First-principles data

r²SCAN gives SrCu3Sn2 (C2/m) a volume of 21.0 Å³ per atom. r²SCAN+rVV10 predicts that I41/amd Sn(110) on P63/mmc Be(10-11), fit 3 has a work of separation of 1.61 J/m², a shortest distance across of 2.52 Å and a contact potential of -0.609 eV. PBEsol predicts that LaYZn2In2 (#164) has a resistivity times mean free path, ρλ (in the basal plane) of 15.55 10⁻¹⁶ Ω m², a resistivity times mean free path, ρλ (along c) of 26.95 10⁻¹⁶ Ω m², a Poisson's ratio (Hill average) of 0.228, a longitudinal speed of sound in a polycrystal of 4.266 km/s, a transverse speed of sound in a polycrystal of 2.531 km/s and an elastic Debye temperature of 291.8 K. PBEsol predicts that RbAg5 (P6/mmm) has a volume of 21.6 Å³ per atom. r²SCAN predicts that Mg2ZrS4 (Cmcm) has a mean Bader basin volume (Mg) of 5.5 Å³, a mean Bader basin volume (Zr) of 13.1 Å³ and a mean Bader basin volume (S) of 26.9 Å³. PBEsol predicts that a (110) slab of Ba$_2$SrZn (~8 Å thick, outermost Ba replaced by Rb) has a mean distance to the nearest neighbour of 3.547 Å, a height between the outermost atoms of 7.580 Å and a distance from a replaced site to the nearest atom of the rest of the film of 3.764 Å. r²SCAN+rVV10 gives Pt2IrO6 (C2/m) a mean on site force constant (Pt) of 682 N/m, a mean on site force constant (Ir) of 621 N/m and a mean on site force constant (O) of 268 N/m. HSE06 gives the Al–Li complex (Al$_{Si}$–Li$_{i}$) in quartz (O$_2$Si) (P3$_2$21, No. 154) (remark: shallow levels aren't counted) a highest stable charge of 1 e. r²SCAN predicts that O$_6$RhY$_3$ (R-3, No. 148) (T = 600 K) has a lattice thermal conductivity of 5.8 W/(m K), an isotopically pure lattice thermal conductivity of 5.8 W/(m K), a lattice thermal conductivity in 100 nm grains of 4.0 W/(m K), a lattice thermal diffusivity of 2.0 mm²/s, an isochoric heat capacity of 2.85 MJ/(m³ K) and a heat capacity weighted anharmonic linewidth percent of frequency of 2.5. HSE06+SOC gives holes in Cu$_3$NbS$_2$Se$_2$ (Cmm2, No. 35) a Seebeck coefficient at 600 K (doping 1e+18 per cm³) of 619 μV/K, a Seebeck coefficient at 600 K (doping 1e+19 per cm³) of 424 μV/K, a Seebeck coefficient at 600 K (doping 1e+20 per cm³) of 250 μV/K and a Seebeck coefficient at 600 K (doping 1e+21 per cm³) of 114 μV/K. HSE06+SOC predicts that electrons in AsO2 (Pnma) has a highest power factor over relaxation time (300 K) of 11 ×10¹⁰ W/(m K² s), a highest power factor over relaxation time (600 K) of 25 ×10¹⁰ W/(m K² s) and a highest power factor over relaxation time (900 K) of 38 ×10¹⁰ W/(m K² s). r²SCAN gives BiLuO$_6$RaSr (Pc, No. 7) an energy above hull of 26 meV/atom, a cohesive energy of 5.31 eV/atom, a density of 8.60 g/cm³ and a formation energy with spin-orbit coupling of -2.570 eV/atom.